DFT results

We ran r2SCAN+U on Cs$_{2}$KVF$_{6}$ (R$\bar{3}$m) and found that its calculated energy band gap is 1.86 eV.
When Ag3TaS4 (P-43m) is calculated with r2SCAN+rVV10, the dω_max/dP is -3.2 cm-1/GPa, the Grueneisen coefficient of the highest-lying vibrational mode is -0.21, the minimum of −∂ln ω$_{i}$/∂ln V over modes with ω$_{i}$ ≥ 50 cm-1 is -0.21 and the K$_{0}$ is 26 GPa.
We ran a learned potential on a-Ge$_{38}$As$_{15}$S$_{47}$ and found that its specific mass is 3.508 g/cm³, its atomic number density ρ$_{0}$ is 39.187 atoms/nm³ and its ⟨r⟩ is 2.870.
When Zn8SSe2Te5 (Pmm2) is calculated with PET-OMAD-S+D3(BJ) (machine-learned potential), the minimum optical phonon frequency ω$_{min}$ at the Γ point (imaginary modes negative) is 30.29 cm⁻¹.
We ran r2SCAN+rVV10 on CsNaSbCl$_{6}$ (P312) and found that its E above hull is 96 meV/atom, its atomisation energy per atom is 2.93 eV per atom, its volumetric mass density is 2.62 g/cm³ and its formation energy per atom including spin-orbit coupling is -1.524 eV per atom.
We ran HSE06 hybrid DFT on Y$_{6}$Ge$_{3}$SeS$_{2}$ (C2/m) and found that its calculated energy band gap is 0.00 eV.
We ran r2SCAN meta-GGA on Ca$_{2}$Ni$_{5}$Ga$_{4}$ (Fmmm) and found that its E$_{f}$ is -0.43 eV per atom.
We ran r2SCAN+rVV10 shifted to the HSE06 gap on BaSc$_{2}$Se$_{4}$ (Cmcm) and found that its refractive index n$_{a}$ at 589 nm is 3.08, its refractive index along the b axis at 589 nm is 2.96 and its index of refraction along c at a wavelength of 589 nm is 3.10.
We ran r2SCAN+rVV10 with HSE06 band edges on a Li$_{\mathrm{Hg}}$ center in MgHgSe$_{2}$ (P3m1) (optimal growth conditions for forming the defect) (remark: further charges may be stable) and found that its E$_{form}$ (E$_{F}$ at midgap) is 0.29 eV.
We ran r2SCAN meta-GGA on LaYRhCu (Amm2) and found that its reflectance (λ = 450 nm) is 50 %, its reflectance (λ = 550 nm) is 49 %, its reflectance (λ = 633 nm) is 55 % and its reflectance (λ = 650 nm) is 55 %.
When KNdGeS$_{4}$ (P2$_{1}$) is calculated with r2SCAN+rVV10 and r2SCAN (remark: signs depend on the cell's orientation), the piezoelectric coefficient e34 is -0.06 C/m² and the piezoelectric coefficient e36 is 0.04 C/m².
We ran HSE06 hybrid DFT on a neutral Ga$_{\mathrm{Pt}}$ center in SrPtGa$_{6}$ (P4/mmm) (supercell of 32 atoms) (remark: doubtful) and found that its density of states within about 0.4 eV of the Fermi energy is 0.217 states/eV per atom.
When C$_{5}$H$_{6}$ClN$_{3}$O (Pnma) is calculated with r2SCAN+rVV10, the E above hull is 288 meV/atom, the atomisation energy per atom is 4.64 eV per atom and the volumetric mass density is 1.61 g/cm³.
We ran r2SCAN meta-GGA on Mn$_{5}$Ge (P$\bar{1}$) and found that its largest local moment is 3.71 μB, its volume magnetization μ$_{0M}$ is 0.00 T, its Fermi-level spin polarization magnitude is 0.00 % and its energy by which FM order is favored over the best competing order is -174 meV per magnetic atom.
When Ba$_{2}$(O$_{2}$)F$_{2}$ (C2/m) is calculated with r2SCAN meta-GGA, the avg. Bader charge (Ba) is 1.66 e, the avg. Bader charge (O) is -0.80 e and the avg. Bader charge (F) is -0.86 e.
We ran r2SCAN meta-GGA on Ba2Au6InSi (R-3m) and found that its modulus of the indium nuclear quadrupole coupling e²Qq/h is 133 MHz, its highest In NQR frequency is 22.1 MHz, its V$_{zz}$ at the Si nucleus is 1.88 ×10²¹ V/m² and its asymmetry parameter η of the Si EFG tensor is 0.00.
We ran r2SCAN meta-GGA on Zn$_{2}$NiTi$_{3}$O$_{9}$ (P$\bar{3}$) and found that its volume per atom is 10.2 Å³/atom.
We ran r2SCAN meta-GGA on Ca2NiSn2 (Pmmn) and found that its average atomic basin volume of calcium from Bader analysis is 15.4 Å3, its average atomic basin volume of nickel from Bader analysis is 20.8 Å3 and its average atomic basin volume of tin from Bader analysis is 36.1 Å3.
When the 189Os nuclear gamma resonance (NGR) spectrum of C$_{2}$H$_{12}$Cl$_{4}$N$_{4}$O$_{2}$OsS$_{2}$ (P$\bar{4}$) is calculated with r2SCAN+rVV10, the δ(Os) relative to the ¹⁸⁹Ir source is 0.69 mm/s.
We ran HSE06 hybrid DFT on Cs$_{2}$LaMg$_{3}$F$_{12}$ (R$\bar{3}$m) and found that its calculated bandgap E$_{g}$ for a single spin orientation is 9.53 eV.
We ran r2SCAN with HSE06 band edges on a Cu$_{\mathrm{i}}$ center in sodium borohydride (P4$_{2}$/nmc) (remark: further charges may be stable) and found that its luminescence band width at room temperature for capture of a hole by the defect with charge -1 is 0.78 eV.
We ran r2SCAN meta-GGA on amorphous Al54Y24Si17B5 oxide (remark: a learned potential made the glass) and found that its static dielectric constant is 9.82.
When the (11-20) surface of YNi2Ga (P63/mmc) (10.2 Å film) is calculated with HSE06 hybrid DFT, the calculated energy band gap is 0.00 eV.
When Sr2PdPtN (P4/mmm) is calculated with r2SCAN meta-GGA, the bare conduction-electron plasma energy E$_{p}$ is 3.94 eV, the minimum unscreened ħω_p over polarizations is 1.62 eV, the first (lowest) plasmon energy is 10.95 eV, the solar absorptivity of the opaque material is 48 %, the visible light transmittance of a 10 nm film is 34 % and the spectral width of the indefinite-permittivity range is 0.55 eV.
We ran r2SCAN meta-GGA on La2Ni3AgSi4 (P-4m2) and found that its product of resistivity and electron mean free path along the least favourable axis is 23.3 ×10⁻¹⁶ Ω m².
When the (001) surface plane of CdSbS$_{2}$Br (C2/m) (terminated by S over Sb and, on the other side, terminated by Br over Cd) is calculated with r2SCAN meta-GGA, the mean E$_{surf}$ is 0.16 J m-2 and the half the trace of the mean surface stress tensor (tensile positive) is 0.3 N/m.
We ran r2SCAN meta-GGA on AmZrF$_{6}$ (Cmme) and found that its E$_{f}$ is -3.99 eV per atom.
We ran r2SCAN+rVV10 on a tetragonal MgF$_{2}$(100)/tetragonal WSi$_{2}$(001) stack (remark: this method missed its lab check) and found that its out-of-plane electronic dielectric constant of the film is 1.96.
We ran r2SCAN+U on PbFePuO$_{5}$ (C2/c) and found that its Pu 6d electron count per atom (filled states) is 1.6, its Pu 6d-band center vs. VBM (occupied states) is -3.72 eV, its Pu 5f electron count per atom (filled states) is 4.6, its Pu 5f-band center vs. VBM (occupied states) is -1.85 eV, its O 2p electron count per atom (filled states) is 4.8 and its O 2p-band center vs. VBM (occupied states) is -2.53 eV.
When KZrCl14 (P1) is calculated with r2SCAN+rVV10, the in-plane hole effective mass m*$_{h}$,∥ is 6.6 m_0, the hole density-of-states effective mass is 5.8 m_0, the valence band effective density of states N$_{v}$ at room temperature is 3.5e+20 cm^-3, the E(VB) − E(VB−1) in the spin channel of the valence-band maximum is 0.11 eV and the energy distance to the opposite-spin VBM is 0.02 eV.
We ran HSE12s on Ca$_{2}$GeAl (Cmcm) and found that its volume per atom is 24.2 Å³/atom.
When La$_{4}$Ni$_{3}$O$_{12}$ (C2/m) is calculated with r2SCAN meta-GGA, the net magnetic moment μ is 0.00 μB/atom.